First-principles data

## Au4 Ni1 Zn2 in I4/mmm, #139
r²SCAN results
average QTAIM charge of Ni: 0.20 e
average QTAIM charge of Au: -0.37 e
average QTAIM charge of Zn: 0.64 e

## Fe1 Rb1 S2 in C2/c, #15, for T = 600 K
r²SCAN+rVV10 results
median speed of heat-carrying phonons along the lowest-κ direction: 1.4 km/s
median τ<sub>ph</sub> (heat carriers, lowest-κ direction): 3.2 ps

## Li2 S3 Sn1 in C2/c, #15
r²SCAN results
elastic stiffness C44: 27.6 GPa
elastic stiffness C55: 25.4 GPa
elastic stiffness C66: 39.2 GPa
elastic stiffness C15: -4.4 GPa
elastic stiffness C25: 4.2 GPa
elastic stiffness C35: -0.3 GPa

## Al2 Cd1 Mn1 in I4/mmm, #139
PBEsol+DMFT results
remark: not the ground state
computed band gap: 0.00 eV

## Li2B24C in P-4n2
r²SCAN results
2p-projected local density of states at the Fermi level per eV per boron atom: 0.17
2p-projected local density of states at the Fermi level per eV per carbon atom: 0.53

## Y3BO6 in Cmc21
r²SCAN results
frequency of the strongest IR mode: 815 cm^-1
highest infrared intensity among the vibrational modes: 1214 km/mol
sum of infrared (IR) band intensities: 9097 km/mol
ω<sub>LO</sub>,max: 929 cm^-1

## Cl1 Ho1 S1 in Pmmn, #59
rev-vdW-DF2 results
V/N: 26.2 A^3/atom

## As1 Cu1 Na2 S4 in I-4, #82
r²SCAN results
V/N: 22.1 A^3/atom

## Bi2 Ca1 Hf1 O6 in R3, #146, tin incorporated on the bismuth sublattice (SnBi), site 3a: 0 0 0.71
HSE06 results
E(+/-) - E<sub>VBM</sub>: 2.26 eV
E<sub>CBM</sub> - E(+/-): 2.03 eV

## AlGaSb (Al content 56.25%)/In<sub>0.3125</sub>Ga<sub>0.6875</sub>As<sub>0.5625</sub>Sb<sub>0.4375</sub> heterostructure, (001) orientation, at the in-plane lattice constant of InAs
HSE06+SOC results
conduction-band offset (second layer minus the first layer): -0.941 eV
valence-band offset (first layer minus the second layer): -0.068 eV
computed energy gap of the first layer: 1.224 eV
computed energy gap of the second layer: 0.215 eV

## Ba1 Cu1 Te3 Y1 in Cmcm, #63, lanthanum incorporated on the barium sublattice (LaBa)
r²SCAN+rVV10 with HSE06 band edges results
E(+/0) - E<sub>VBM</sub>: 1.13 eV
E<sub>CBM</sub> - E(+/0): 0.03 eV

## orthorhombic molybdenum trioxide, neutral molybdenum vacancy (VMo), under molybdenum-rich conditions
r²SCAN+rVV10 results
ΔM<sub>tot</sub>: 0.0 μ_B

## Al1 Sb2 Zn1 in I-42d, #122
r²SCAN+rVV10 results
V/N: 28.3 A^3/atom

## F6 K1 Np1 in Fm-3m, #225
HSE06 results
computed band gap: 3.53 eV

## CuBe6 in R-3, spin-orbit: if heavy
r²SCAN with the coupling to phonons results
γ (r2SCAN, with SOC correction if any): 2.38 mJ/(mol K²)

## ZB gallium arsenide
r²SCAN results
remark: signs depend on the cell's orientation
piezo coefficient d14: -4.0 pC/N
experiment: piezoelectric coefficient d14 2.7 pC/N

## CaNi4P2 in R-3m
r²SCAN results
average QTAIM charge of Ca: 1.40 e
average QTAIM charge of Ni: 0.02 e
average QTAIM charge of P: -0.75 e

## MoO2Te in P-1
r²SCAN+U results
product of resistivity and electron mean free path along the least favourable axis: 79.9 ×10⁻¹⁶ Ω m²

## Cu2 F9 K3 Pd1 in P4/mmm, #123
r²SCAN results
electron DOS effective mass: 3.8 m_0
CB effective density of states at room temperature: 1.9e+20 cm^-3
CB1–CB2 separation within the CBM spin channel: 0.24 eV
hole effective mass: 1.5 m_0
DOS effective mass m*<sub>DOS</sub> (holes): 3.7 m_0
N<sub>v</sub> at room temperature: 1.8e+20 cm^-3

## C4 Ca4 Ni13 in Cmmm, #65
r²SCAN results
Bader volume averaged over Ca sites: 12.1 Å³
Bader volume averaged over Ni sites: 13.8 Å³
Bader volume averaged over C sites: 10.0 Å³

## chalcopyrite copper indium telluride, tellurium on the indium site (TeIn)
r²SCAN+rVV10 with HSE06 band edges results
E(+/0) - E<sub>VBM</sub>: 0.33 eV
E<sub>CBM</sub> - E(+/0): 0.70 eV
E(0/-) - E<sub>VBM</sub>: 0.63 eV
E<sub>CBM</sub> - E(0/-): 0.39 eV

## V2RhC in P63/mmc
r²SCAN results
width of the photon-energy range with hyperbolic dispersion: 0.00 eV
average interband ε₂ between 800 and 2500 nm: 58

## Ca1 La1 Ni4 in F-43m, #216
r²SCAN results
lanthanum 5d occupation number per atom: 2.9
DOS-weighted average of E − E<sub>F</sub> over occupied La 5d states: -2.51 eV
lanthanum 4f occupation number per atom: 0.3
DOS-weighted average of E − E<sub>F</sub> over occupied La 4f states: -1.73 eV
nickel 3d occupation number per atom: 8.9
DOS-weighted average of E − E<sub>F</sub> over occupied Ni 3d states: -1.72 eV

## C12H2AgCl2N4 in P2/c
r²SCAN+rVV10 results
C<sub>abs</sub>/V of a small sphere in water (400–700 nm): 3.5 μm²/μm³
C<sub>abs</sub>/V of a small sphere in water (700–1350 nm): 8.5 μm²/μm³